Simulation summary

According to r²SCAN, Th2NiIr [P21/m] has a B_0 of 118 GPa.

At the r²SCAN level, Ba4Ir3O10 [P21/c] shows a B_0 of 111 GPa.

According to r2SCAN+rVV10, CrPSe₂S₂ [C2/m] has a B_0 of 31 GPa.

At the r²SCAN level, α-quartz SiO2 [P3221] shows a B_0 of 38 GPa. When SiO2 (P3221) is measured, the bulk modulus is 37 GPa (α-quartz).

At the r2SCAN+D4 level, Si₂S [Cmcm] shows a B_0 of 37 GPa.

At the r²SCAN level, W2Ga5 [P4/mbm] shows a B_0 of 157 GPa.

According to r²SCAN, UCo₂P₂ [P4/nmm] has a B_0 of 179 GPa.

At the PBEsol level, LiMg₃Sc₄Pt₄ [P1̄] shows a B_0 of 103 GPa.

At the r²SCAN level, CsNbF6 [R-3] shows a B_0 of 14 GPa.

According to EAM (force field), Ti₄Cu₃Ni₃ [Cmme] ((2+2) SL) (remark: doubtful: it relaxed to a cell whose proportions differ from the given one's by over 8%) has a B_0 of 119 GPa.

According to r²SCAN, TlUO3 [Pm-3m] has a B_0 of 148 GPa.

According to r2SCAN+U, Ca₃CoNb₂O₉ [P2₁/c] has a B_0 of 158 GPa.

At the r²SCAN level, Zr2MoN3 [Cmcm] shows a B_0 of 285 GPa.

According to r²SCAN, HfPd₆Au [P4/mmm] has a B_0 of 183 GPa.

At the r2SCAN+rVV10 level, BaMg5Sb4 [P-3m1] shows a B_0 of 44 GPa.

At the r²SCAN level, TbV₄Fe₈ [I4/mmm] shows a B_0 of 134 GPa.